First-principles data

compound; space group; case; theory; remark; result
C₃₀H₃₆Cl₄Mn₂N₆; P1̄, triclinic; -; r²SCAN+rVV10; -; "nearest neighbours (H–C) 1.08 Å; nearest neighbours (N–C) 1.34 Å; nearest neighbours (N–Mn) 2.18 Å; nearest neighbours (Mn–Cl) 2.34 Å"
Pb3Sn2S2Se3; R3m; -1.5% biaxial strain in the (11-20) plane, other dimensions held; r²SCAN; without LO-TO splitting; highest zone-center phonon 228 cm⁻¹